Calculated properties

r²SCAN with HSE06's shift gives melt-quenched amorphous In₁₄.₆Zn₁₄.₆Ga₁₃.₇O₅₇.₁ (remark: a learned potential made the glass) a refractive index at 633 nm of 2.033.